[r2SCAN meta-GGA] amorphous Si65La35 oxide (remark: a learned potential made the glass): formation energy = -3.210 eV/atom